Calculated properties

| crystal | space group | case | method | surface ionization potential [eV] |
|---|---|---|---|---|
| AlCr4NiS8 | F-43m | (310)-oriented surface, terminated by NiCrS2 (out of NiAlCr2S4), with half a plane of Cr2S4, AlCrS2 (out of NiAlCr2S4) and Cr2S4 beneath, from the bulk band edges | HSE06 | 5.79 |
| Mg2Zn3S4Se | I-4m2 | (100) surface, 7.8 Å film | HSE06 | 6.62 |
| Ag2Cu2O3 | I41/amd | (101)-oriented surface, O-terminated, with Ag3Cu beneath, from the bulk band edges | r2SCAN | 4.92 |
| Hg3S4Tl2 | C2/c | (001)-oriented surface, Tl-terminated, with S beneath, from the bulk band edges | r2SCAN+rVV10 | 5.25 |
| MgO2V | R-3m | (10-14)-oriented surface | r2SCAN+U+rVV10 | 2.26 |
| Cs3Nb2Cl9 | P63/mmc | (10-10) surface, ending in half a plane of CsCl over 2 Cl, CsNb, Cl, 2 Cl, Cl, CsNb, 2 Cl and CsCl, from the bulk band edges | HSE06 | 4.51 |
| O3RhSr2 | Immm | (001)-oriented surface | r2SCAN+rVV10 | 2.41 |
| Ag3F8Fe | P1 | (010)-oriented surface, terminated by 2 F, with 2 Ag beneath, from the bulk band edges | r2SCAN | 6.73 |
| AgIn2PSe2 | I-4m2 | (001)-oriented surface | r2SCAN+rVV10 | 5.32 |
| AlGa2O6V | C2/c | (100)-oriented surface, Ga-terminated, with O beneath, from the bulk band edges | HSE06 | 7.22 |
| GeSeSnTe | R3m | (010)-oriented surface, 6.3 Å thick | HISS | 4.80 |
| Sb2SeS2 | Pnma | (010) surface, ending in Sb2SeS2 over Sb2SeS2, from the bulk band edges | HSE06 | 4.67 |
| CoInTiS3 | P21/m | (10-2) surface, ending in S (out of TiS) over Ti (out of TiS) and InS, from the bulk band edges | r2SCAN | 5.12 |
| RhScTe | F-43m | (110)-oriented surface, RhScTe-terminated, with RhScTe beneath, from the bulk band edges | HSE06 | 3.63 |
| Al2SeO6 | Pnnm | (001) surface, ending in half a plane of SeO2 over 2 O, from the bulk band edges | r2SCAN | 8.46 |
| tetragonal perovskite BaO3Ti | - | (100)-oriented surface, BaO-terminated, with TiO2 beneath, from the bulk band edges | HSE06 | 3.54 |